r2SCAN gives Ru5Hf4Y (#123) (remark: metallic, and in good metals electrons carry most of the heat) a bulk-to-shear modulus ratio of 1.96, a speed of longitudinal sound waves of 4.99 km s⁻¹, a transverse elastic wave velocity vt of 2.75 km s⁻¹, a Debye-averaged speed of sound of 3.06 km s⁻¹, a TD of 352 K and a lower limit of lattice thermal conductivity of 0.87 W/mK. r2SCAN+rVV10 gives InAg2BaTe4 (#121) (remark: metallic, and in good metals electrons carry most of the heat) a bulk-to-shear modulus ratio of 2.55, a speed of longitudinal sound waves of 3.05 km s⁻¹, a transverse elastic wave velocity vt of 1.55 km s⁻¹, a Debye-averaged speed of sound of 1.73 km s⁻¹, a TD of 162 K and a lower limit of lattice thermal conductivity of 0.34 W/mK.